Calculated properties

Q: What does GGA-PBEsol give for TaTiSi3C5 [Cm]?
A: The unit cell volume (20 atoms) is 231.0 Å³ and the volume per atom is 11.55 Å³.